Computed values

We ran GGA-PBEsol on an Al3GaAs4 region 1.65 µm thick with a doping level of 1 × 10¹⁵ cm⁻³ and found that its energy relative to the constituent binaries is 3.2 meV/atom.